Computed values

* PbSi4C5 (I-4m2): mBEEF unit cell volume (Z = 2) 231.1 Å³, volume per atom 11.55 Å³